Computed values

PBE+U predicts that γ′-Fe4N [Pm-3m] has a conventional cell volume of 62.70 Å³ and a number of atoms in the cell of 5.